## magnesium oxide (Pm$\bar{3}$m)
r2SCAN+rVV10 results
conventional cell volume (2 atoms): 17.82 Å³

## Ga2Al3P3N2 (R3m)
HSE06 results
conventional cell volume (hexagonal axes): 490.5 Å³
number of atoms in the cell: 30

## vacancy-ordered double perovskite potassium hexabromoplatinate(IV) (Fm$\bar{3}$m)
PBEsol results
conventional cell volume: 1061 Å³
number of atoms in the cell: 36

## hydrogen chloride (P2$_1$3)
r2SCAN+D4 results
conventional cell volume: 153.4 Å³
number of atoms in the cell: 8

## MgRh$_6$P$_4$ (P$\bar{6}$m2)
r²SCAN results
conventional cell volume (11 atoms): 151.0 Å³
volume per atom: 13.73 Å³

## WRu$_3$ (P$\bar{6}$m2)
r²SCAN results
conventional cell volume: 56.52 Å³
number of formula units Z: 1
volume per atom: 14.13 Å³

## Ta$_2$Ir$_3$Pt$_3$B$_2$ (P4mm)
r²SCAN results
conventional cell volume (Z = 1): 148.4 Å³

## Nb3Rh2Ir3 (Immm)
r²SCAN results
conventional cell volume: 245.0 Å³
number of atoms in the cell: 16
volume per atom: 15.31 Å³

## Mn$_4$Pt$_2$LiCu (C222)
SevenNet-l3i5 (machine-learned potential) results
conventional cell volume (16 atoms): 214.4 Å³

## SrPd3Si2 (Imma)
r²SCAN results
conventional cell volume: 420.0 Å³
number of atoms in the cell: 24
volume per atom: 17.50 Å³

## Co$_4$AlSi$_4$ (P4/mmm)
PBE results
conventional cell volume (18 atoms): 211.3 Å³

## delafossite CuCoO$_2$
r²SCAN results
conventional cell volume (hexagonal axes, 12 atoms): 117.8 Å³

## FeScO$_3$ (R3m)
r2SCAN+U results
conventional cell volume (hexagonal axes): 169.5 Å³
number of atoms in the cell: 15
volume per atom: 11.30 Å³

## WSiGe (P3$_2$12)
SCAN results
conventional cell volume (9 atoms): 125.9 Å³

## RuPd$_3$Ni$_2$ (P2/m)
SevenNet-l3i5 (machine-learned potential) results
conventional cell volume (Z = 1): 83.25 Å³

## CdMnTe$_2$ (P$\bar{3}$m1)
SevenNet-l3i5 (machine-learned potential) results
remark: not the ground state
conventional cell volume (Z = 1): 106.0 Å³
volume per atom: 26.50 Å³